First-principles data

Pb4V2O4(Se2O5)(SeO3)4 (Fdd2) was studied in PBE+D3 (remark: D3 may have made this false), where its unit-cell volume (Z = 8) equals 4092 Å³ and its volume per atom equals 15.50 Å³.
ZnSrNF (P4/nmm, No. 129) was studied in DFT-PBEsol, where its volume of the conventional unit cell (8 atoms) equals 111.4 Å³.
Within MACE-MPA-0 (machine-learned potential), AlB2-type YB2 is found to have a volume of the conventional unit cell (3 atoms) of 35.85 Å³ and a volume per atom of 11.95 Å³.
IrRuW2 (I4/mmm, No. 139) was studied in DFT (LDA), where its volume of the conventional unit cell (Z = 2) equals 115.3 Å³ and its volume per atom equals 14.41 Å³.
Within DFT-r2SCAN, Rh2Au3 (I4/mmm) is found to have a cell volume (Z = 2) of 160.6 Å³ and a volume per atom of 16.06 Å³.
wolframite-type MoMgO4 (P2/c, No. 13) was studied in DFT-r2SCAN, where its unit cell volume equals 130.6 Å³ and its number of formula units Z equals 2.
Within r2SCAN+rVV10, Zn3Sr2Ge (Pmm2, No. 25) is found to have a conventional cell volume of 147.7 Å³ and a number of formula units Z of 1.
Within DFT-r2SCAN, BiZrMg (P4/nmm, No. 129) is found to have a volume of the conventional unit cell of 146.3 Å³ and a number of atoms in the cell of 6.
ScInO3 (R-3) was studied in MACE-MPA-0+D3(BJ) (machine-learned potential), where its unit cell volume (hexagonal axes, Z = 6) equals 372.0 Å³.
behierite (BTaO4) was studied in DFT-PBEsol, where its unit cell volume (Z = 4) equals 212.7 Å³.
CoSc5 (C2/m, No. 12) was studied in DFT-r2SCAN, where its unit cell volume (12 atoms) equals 259.2 Å³ and its volume per atom equals 21.60 Å³.
Within SevenNet-l3i5 (machine-learned potential), SiGe3 (P-4m2, No. 115) is found to have a unit cell volume of 91.26 Å³ and a number of formula units Z of 1.
Mg3LaSb3 (P63/mmc, No. 194) was studied in r2SCAN+rVV10, where its conventional cell volume (14 atoms) equals 432.0 Å³ and its volume per atom equals 30.86 Å³.
ZnAuNi2 (I-4m2, No. 119) was studied in SevenNet-l3i5 (machine-learned potential), where its volume of the unit cell equals 107.6 Å³ and its number of formula units Z equals 2.
PbPdK (Pnma, No. 62) was studied in DFT-r2SCAN, where its conventional cell volume equals 319.4 Å³ and its number of formula units Z equals 4.
RbAsO3 (Pm-3m) was studied in revPBE, where its volume of the unit cell (Z = 1) equals 63.33 Å³.
PaCs2Cl6 (Fm-3m, No. 225) was studied in r2SCAN+rVV10, where its volume of the unit cell equals 1175 Å³, its number of atoms in the cell equals 36 and its volume per atom equals 32.65 Å³.
Within PET-OMAD-S (machine-learned potential), HfPdPb (F-43m) is found to have a unit cell volume (12 atoms) of 258.0 Å³ and a volume per atom of 21.50 Å³.
MoS2 (P-6m2, No. 187) was studied in PET-OMat-S+D3(BJ) (machine-learned potential), where its unit cell volume (3 atoms) equals 56.21 Å³.
Within r2SCAN+rVV10, La2Ni2Se5 (P21/c) is found to have a volume of the unit cell (36 atoms) of 793.4 Å³.
BaAs2O6 (C2/c) was studied in DFT-r2SCAN, where its unit cell volume equals 513.4 Å³, its number of atoms in the cell equals 36 and its volume per atom equals 14.26 Å³.
SnTaSe2 (P-6m2, No. 187) was studied in DFT-PBEsol, where its unit-cell volume equals 91.45 Å³ and its number of atoms in the cell equals 4.
AlRh2Li (Fm-3m, No. 225) was studied in optB86b-vdW, where its volume of the unit cell equals 203.7 Å³ and its number of atoms in the cell equals 16.
Within r2SCAN+D3(BJ), Pd3SeS5 (R3, No. 146) is found to have a volume of the unit cell (hexagonal axes) of 480.1 Å³ and a number of formula units Z of 3.
Within GFN1-xTB (tight binding), GeSi3 (P-6m2, No. 187) is found to have a volume of the conventional unit cell of 180.5 Å³ and a number of formula units Z of 2.
Within HISS, La2FeGaC (P4/mmm) (remark: doubtful) is found to have a conventional cell volume (5 atoms) of 113.2 Å³.
Within r2SCAN50, TiSiC2 (Pmc21, No. 26) is found to have a unit cell volume (Z = 2) of 89.09 Å³.
Within r2SCAN+SOC, Ta2TiVSi4 (Pmm2) is found to have a unit cell volume (Z = 1) of 119.0 Å³.
AlGa3InAs2Sb3 (Cm, No. 8) was studied in DFT-r2SCAN, where its volume of the conventional unit cell equals 548.6 Å³ and its number of formula units Z equals 2.
CeOSe (P4/nmm) was studied in DFT-r2SCAN, where its conventional cell volume (6 atoms) equals 108.9 Å³ and its volume per atom equals 18.15 Å³.
Na3BS3 (R-3c, No. 167) was studied in DFT-PBE, where its cell volume (hexagonal axes) equals 955.5 Å³ and its number of formula units Z equals 6.
Within r2SCAN+SOC, Al3RhIr2Mg3 (P-62m, No. 189) is found to have a cell volume V of 138.8 Å³ and a number of atoms in the cell of 9.